Simulation summary

Crystal	Space group	Case	Method	Remark	Result
ordered CuBSe0.5S1.5	C2	holes	HSE06 + spin-orbit coupling	-	maximum power factor divided by relaxation time at 300 K 11 ×10¹⁰ W/(m K² s); maximum power factor divided by relaxation time at 600 K 36 ×10¹⁰ W/(m K² s); maximum power factor divided by relaxation time at 900 K 55 ×10¹⁰ W/(m K² s)
BaCuTeF	P4/nmm	holes	r2SCAN + spin-orbit coupling	The undoped crystal's own electrons and holes change the coefficient by 10 μV/K or more up to 10¹⁸ per cm³ at 900 K, and the second set's often at heavier doping and lower temperature too. Those values hang on the gap, and on giving electrons and holes the same relaxation time. r2SCAN usually makes a gap too narrow. HSE06 gives these bands a gap of 1.72 eV	maximum power factor divided by relaxation time at 300 K 5.3 ×10¹⁰ W/(m K² s); maximum power factor divided by relaxation time at 600 K 14 ×10¹⁰ W/(m K² s); maximum power factor divided by relaxation time at 900 K 24 ×10¹⁰ W/(m K² s)
CuS2F	C2221	electrons	r2SCAN + spin-orbit coupling	The undoped crystal's own electrons and holes change the coefficient by 10 μV/K or more up to 10²¹ per cm³ at 300 K, up to 10²¹ at 600 K and up to 10²¹ at 900 K, and the second set's often at heavier doping and lower temperature too. Those values hang on the overlap, and on giving electrons and holes the same relaxation time. r2SCAN can close a real gap. HSE06 gives these bands no gap	maximum power factor divided by relaxation time at 300 K 0.33 ×10¹⁰ W/(m K² s); maximum power factor divided by relaxation time at 600 K 1.3 ×10¹⁰ W/(m K² s); maximum power factor divided by relaxation time at 900 K 3.0 ×10¹⁰ W/(m K² s)
BiWSbO6	C2	holes	r2SCAN + spin-orbit coupling	-	maximum power factor divided by relaxation time at 300 K 9.3 ×10¹⁰ W/(m K² s); maximum power factor divided by relaxation time at 600 K 14 ×10¹⁰ W/(m K² s); maximum power factor divided by relaxation time at 900 K 17 ×10¹⁰ W/(m K² s)
K3SbSe4	R3c	electrons	HSE06 + spin-orbit coupling	-	(PF/τ)_max (300 K, abs(S) ≥ 100 μV/K) 3.1 ×10¹⁰ W/(m K² s)
Sr4SnS5	I4	electrons	r2SCAN + spin-orbit coupling	-	maximum power factor divided by relaxation time at 300 K 26 ×10¹⁰ W/(m K² s); maximum power factor divided by relaxation time at 600 K 60 ×10¹⁰ W/(m K² s); maximum power factor divided by relaxation time at 900 K 91 ×10¹⁰ W/(m K² s)
LaInO3	P63/mmc	electrons	r2SCAN + spin-orbit coupling	-	maximum power factor divided by relaxation time at 300 K 2.6 ×10¹⁰ W/(m K² s); maximum power factor divided by relaxation time at 600 K 7.5 ×10¹⁰ W/(m K² s); maximum power factor divided by relaxation time at 900 K 13 ×10¹⁰ W/(m K² s)
BaSrZrSnO6	F-43m	electrons	r2SCAN + spin-orbit coupling	-	(PF/τ)_max (300 K, abs(S) ≥ 100 μV/K) 15 ×10¹⁰ W/(m K² s)